First-principles data

We ran r²SCAN on a (001)-oriented surface of CaRu₂Ge₂ (space group I4/mmm, No. 139) (a half-occupied layer of Ca termination above Ge) and found that its average surface stress (fxx + fyy)/2 (positive in tension) is 1.0 N/m. We ran r2SCAN+rVV10 on C₁₄H₁₄Mn₂N₂O₁₆P₂ (space group P1̄, No. 2) and found that its B/G ratio is 3.00, its longitudinal acoustic velocity is 4.99 km s⁻¹, its shear wave velocity is 2.40 km s⁻¹, its Debye velocity is 2.70 km s⁻¹, its ΘD is 376 K and its minimum lattice thermal conductivity is 1.2 W/m·K. We ran r²SCAN on Sc₄SbN₃ (space group P6₃/mmc, No. 194) and found that its per-axis rms displacement of Sc atoms from equilibrium at 0 K is 0.040 angstrom, its per-axis rms displacement of Sb atoms from equilibrium at 0 K is 0.035 angstrom and its per-axis rms displacement of N atoms from equilibrium at 0 K is 0.053 angstrom. When Mg₅PdAg₆ (space group Immm, No. 71) is calculated with r²SCAN, the Re εr at 633 nm wavelength is -12 and the imaginary relative permittivity (2nk) at 633 nm is 6.5. We ran r2SCAN+rVV10 on a double perovskite Ca₃WO₆(010)/trigonal Si₃N₄(101̄0) stack and found that its ideal work of separation (W_sep) is 3.42 J/m², its shortest nearest-neighbor distance across the interface is 1.63 angstrom and its interface dipole is -3.26 eV. When a (001)-oriented surface of TaRuSe₄ (space group Pmn2₁, No. 31) (2 Se termination above Se) is calculated with r2SCAN+rVV10, the electron work function is 5.4 eV. We ran r2SCAN+rVV10 on Sb₃O₇F (space group Cmmm, No. 65) and found that its bulk modulus B is 218 GPa. When K2TaVO6 (space group P4mm) is calculated with r²SCAN, the E_hull is 70 meV/atom, the E_coh per atom is 5.80 eV per atom, the density is 5.49 g/cm3 and the ΔHf (incl. SOC) is -2.663 eV per atom.